1. VRuCoSi3 [Pmm2]: PET-OMat-S (machine-learned potential) Hill-averaged shear modulus G$_{H}$ 43.66 GPa, polycrystalline Young's modulus (Hill) 120.6 GPa, ν (Hill average) 0.381, v$_{L}$ (polycrystal) 6.296 km s⁻¹, polycrystalline transverse sound velocity 2.760 km s⁻¹, θ$_{D}$^el 382.6 K